Crystal  Space group  Case  Functional  Cleavage energy E_cl [J/m2]
2H-SnS2  P-3m1, #164  freestanding sheet, 3L  PBE+D3  0.34